When Ti4Co2In5 (space group P2/m) is calculated with DFT-r2SCAN, the principal EFG component V_zz at the Co site is 6.36 ×10²¹ V/m², the η of the EFG at Co is 0.54, the absolute value of eQV_zz/h at the cobalt nucleus is 64.6 MHz and the highest NQR transition frequency for Co is 13.4 MHz. When CaAg2GeF8 (space group P2/m) is calculated with DFT-r2SCAN, the principal EFG component V_zz at the Ge site is -3.66 ×10²¹ V/m², the η of the EFG at Ge is 0.84, the absolute value of eQV_zz/h at the germanium nucleus is 17.3 MHz and the highest NQR transition frequency for Ge is 2.72 MHz. When CdSnBi2 (space group I-42d) is calculated with r2SCAN+rVV10, the principal EFG component V_zz at the Cd site is 0.90 ×10²¹ V/m², the η of the EFG at Cd is 0.00, the principal EFG component V_zz at the Sn site is 0.84 ×10²¹ V/m², the η of the EFG at Sn is 0.00, the principal EFG component V_zz at the Bi site is -51.0 ×10²¹ V/m² and the η of the EFG at Bi is 0.62. We ran DFT-r2SCAN on Mg2Ag2Ga (space group C2/m) and found that its principal EFG component V_zz at the Ga site is 6.30 ×10²¹ V/m², its η of the EFG at Ga is 0.53, its absolute value of eQV_zz/h at the gallium nucleus is 26.0 MHz and its highest NQR transition frequency for Ga is 13.6 MHz. We ran r2SCAN+rVV10 on NiB12H12 (space group C2/c) and found that its principal EFG component V_zz at the Ni site is -4.15 ×10²¹ V/m², its η of the EFG at Ni is 0.02, its absolute value of eQV_zz/h at the nickel nucleus is 16.3 MHz and its highest NQR transition frequency for Ni is 8.14 MHz. When La4InSnN (space group Cmcm) is calculated with DFT-r2SCAN, the principal EFG component V_zz at the N site is 3.63 ×10²¹ V/m², the η of the EFG at N is 0.03, the absolute value of eQV_zz/h at the nitrogen nucleus is 1.79 MHz and the highest NQR transition frequency for N is 1.36 MHz. We ran r2SCAN+rVV10 on CsAuS2 (space group P4/mbm) and found that its principal EFG component V_zz at the Cs site is 6.72 ×10²¹ V/m², its η of the EFG at Cs is 0.00, its absolute value of eQV_zz/h at the cesium nucleus is 0.558 MHz, its highest NQR transition frequency for Cs is 0.120 MHz, its principal EFG component V_zz at the S site is -17.6 ×10²¹ V/m² and its η of the EFG at S is 0.23. When BaBiGaO4 (space group P21/m) is calculated with DFT-r2SCAN, the principal EFG component V_zz at the Ba site is -10.4 ×10²¹ V/m², the η of the EFG at Ba is 0.24, the absolute value of eQV_zz/h at the barium nucleus is 59.6 MHz, the highest NQR transition frequency for Ba is 30.1 MHz, the principal EFG component V_zz at the Bi site is -59.0 ×10²¹ V/m² and the η of the EFG at Bi is 0.05. We ran DFT-r2SCAN on Li5Mg2Ag5 (space group C2/m) and found that its principal EFG component V_zz at the Mg site is 0.30 ×10²¹ V/m², its η of the EFG at Mg is 0.57, its absolute value of eQV_zz/h at the magnesium nucleus is 1.46 MHz and its highest NQR transition frequency for Mg is 0.414 MHz. We ran DFT-r2SCAN on Ba2ZnSn2 (space group C2/m) and found that its principal EFG component V_zz at the Zn site is 7.72 ×10²¹ V/m², its η of the EFG at Zn is 0.12, its absolute value of eQV_zz/h at the zinc nucleus is 22.8 MHz and its highest NQR transition frequency for Zn is 6.81 MHz. We ran DFT-r2SCAN on Cs2UAs2O9 (space group Pmmn) and found that its principal EFG component V_zz at the U site is 95.0 ×10²¹ V/m² and its η of the EFG at U is 0.08. We ran DFT-r2SCAN on Pd6ZnAs (space group P4/mmm) and found that its principal EFG component V_zz at the Zn site is 0.50 ×10²¹ V/m², its η of the EFG at Zn is 0.00, its absolute value of eQV_zz/h at the zinc nucleus is 1.48 MHz, its highest NQR transition frequency for Zn is 0.445 MHz, its principal EFG component V_zz at the As site is 1.10 ×10²¹ V/m² and its η of the EFG at As is 0.00.